Formula	Space group	Functional	Result
rhombohedral Pb₃CdS₃Se	R3m, No. 160	SevenNet-0 (machine-learned potential)	cell volume (hexagonal axes, 24 atoms) 624.9 Å³; volume per atom 26.04 Å³
trigonal Ga₂In₂P₃As	P3m1, No. 156	r²SCAN	cell volume (8 atoms) 188.8 Å³; volume per atom 23.60 Å³
rhombohedral Bi₂Zn₄Na	R-3m, No. 166	GGA-PBEsol	cell volume (hexagonal axes) 473.0 Å³; number of atoms in the cell 21; volume per atom 22.52 Å³
tetragonal Re₄Ta₃Zr	P4/mmm, No. 123	r²SCAN	cell volume 132.4 Å³; number of atoms in the cell 8